First-principles data

HfPt5 in Cmmm
functional: r2SCAN
interband ε2 (3 eV): 16
interband ε2 (5 eV): 11